First-principles data

Calculations on WSe2 doped to 10^19.6 cm⁻³ with niobium and grown at 740 °C with the anion chemical potential a fraction 0.7 of the way from the anion-poor to the anion-rich limit with VASP (PBEsol with hybrid band edges) (remark: in holes, at the solubility limit) yield a log₁₀ of the upper limit on doping in cm⁻³ of 20.51.